Calculated properties

At the r2SCAN level, Ti<sub>2</sub>SnO<sub>6</sub> (space group P-31m) shows a largest principal value of the r2SCAN BTE lattice thermal conductivity tensor at 300 K of 7.98 W/m·K.